Zn(BF4)F [C2/c] was studied in r2SCAN, where its elastic modulus c44 equals 13.3 GPa, its elastic modulus c55 equals 39.3 GPa, its elastic modulus c66 equals 11.6 GPa, its elastic modulus c15 equals 15.5 GPa, its elastic modulus c25 equals -4.8 GPa and its elastic modulus c35 equals -17.1 GPa.
Cs4Mn3Cl10 [I4/mmm] (at 300 K) was studied in r²SCAN+U+rVV10, where its frequency at which the normalised accumulated lattice thermal conductivity for 100 nm crystallites reaches 50% equals 45 cm⁻¹ and its frequency at which the normalised accumulated lattice thermal conductivity for 100 nm crystallites reaches 90% equals 171 cm⁻¹.
Within HSE06, UCrBaO6 [C2] is found to have a maximum absolute site-projected moment within Cr spheres of 1.65 μB.
Within r²SCAN+U, VIn2O5 [Pna21] is found to have an rms displacement of In along the a axis at 298 K of 0.075 Å, a square root of the b-axis mean-square displacement of In at 298 K of 0.069 Å, a u_rms of In along c at 298 K of 0.063 Å, an rms displacement of V along the a axis at 298 K of 0.065 Å, a square root of the b-axis mean-square displacement of V at 298 K of 0.066 Å and a u_rms of V along c at 298 K of 0.051 Å.
Ta3HfCN3 [P3m1] was studied in SevenNet-l3i5 (machine-learned potential), where its E_f equals -1.15 eV atom⁻¹.
Within r2SCAN, RhIr2Pt6 [Fmmm] is found to have an unsigned on-site spin magnetic moment (Rh, w/ SOC) of 0.62 μB, an unsigned on-site spin magnetic moment (Ir, w/ SOC) of 0.40 μB, an unsigned on-site spin magnetic moment (Pt, w/ SOC) of 0.20 μB and a net spin magnetic moment including spin–orbit interaction of 2.53 μB per formula unit.
Ga2Rh2MgSc [P-3m1] was studied in r2SCAN, where its average Sc Bader charge equals 1.54 e, its average Mg Bader charge equals 1.59 e, its average Rh Bader charge equals -1.45 e and its average Ga Bader charge equals -0.12 e.
rutile nickel fluoride was studied in AM05, where its spin contribution to the Ni magnetic moment equals 1.54 μB. In experiments on it, the ordered moment is 2 μB (rutile, for Ni).
NaGe3P3 [Pmc21] was studied in RPBE, where its E_f equals -0.19 eV atom⁻¹.
Hole carriers in H-type lanthanum disilicate was studied in r²SCAN with spin–orbit coupling (remark: The holes are so heavy that they may hop rather than move in bands, which the calculation assumes), where its largest ratio of power factor to scattering time at 300 K equals 2.9 ×10¹⁰ W/(m K² s) and its largest ratio of power factor to scattering time at 600 K equals 2.8 ×10¹⁰ W/(m K² s).
Within r2SCAN, Cr2CoSe4 [C2/m] is found to have an rms displacement of Co along the a axis at 298 K of 0.109 Å, a square root of the b-axis mean-square displacement of Co at 298 K of 0.117 Å, a u_rms of Co along c at 298 K of 0.097 Å, an rms displacement of Cr along the a axis at 298 K of 0.084 Å, a square root of the b-axis mean-square displacement of Cr at 298 K of 0.079 Å and a u_rms of Cr along c at 298 K of 0.080 Å.
S on Si's site next to interstitial Ni in diamond cubic Si [Fd-3m] was studied in r2SCAN, where its (2+/+) defect level above the top of the valence band equals 0.17 eV and its (+/0) defect level above the top of the valence band equals 0.32 eV.
Within r²SCAN with spin–orbit coupling, Zn2MgN2 [P-3m1] (remark: The undoped crystal's own electrons and holes change the coefficient by 10 μV/K or more up to 10¹⁸ per cm³ at 600 K and up to 10¹⁹ at 900 K, and the second set's often at heavier doping and lower temperature too. Those values, of which some even have their sign reversed, hang on the gap, and on giving electrons and holes the same relaxation time. r2SCAN usually makes a gap too narrow. HSE06 gives these bands a gap of 1.45 eV) is found to have an intrinsic Seebeck coefficient at 600 K with DOS scattering of -536 uV/K and an intrinsic Seebeck coefficient at 900 K with DOS scattering of -344 uV/K.
Within r2SCAN, Zn2RhLa2 [C2/m] is found to have a bare Drude plasma energy of 3.05 eV, a smallest principal Drude plasma energy ħω_p of 2.67 eV, a lowest volume plasmon energy E_p of 11.86 eV, a plasmonic quality factor −ε_1/ε_2 at 633 nm of 0.43, a solar absorptance of an opaque sample of 40 % and a VLT (10 nm film) of 32 %.
Al7PSb6 [I-4m2] was studied in r2SCAN, where its volume equals 28.1 Å^3/atom.
A (031)-oriented surface of GaBeSiN3 [C222] was studied in r2SCAN, where its surface energy equals 2.38 J/m².